Computed values

monoclinic Y₃Au₃Zn₈ (No. 12) by DFT-r2SCAN → optical reflectivity R at 450 nm 55 %, optical reflectivity R at 550 nm 58 %, optical reflectivity R at 633 nm 65 %, optical reflectivity R at 650 nm 66 %
tetragonal Ba₂Mg₂P₂O (No. 139) by DFT-r2SCAN → lowest zone-centre optic mode frequency (negative when imaginary) 75.34 cm^-1
PbI₂(0001) [4H polytype]/CsCl(110) interface by r2SCAN+rVV10 → work of separation per unit area 0.172 J/m2, shortest distance across the interface 3.67 angstrom, dipole potential step across the interface 0.130 eV
MgC2O4·2H2O (Fddd) by r2SCAN+rVV10 → mean atoms-in-molecules (AIM) charge on Mg 1.78 e, mean atoms-in-molecules (AIM) charge on H 0.64 e, mean atoms-in-molecules (AIM) charge on C 1.75 e, mean atoms-in-molecules (AIM) charge on O -1.31 e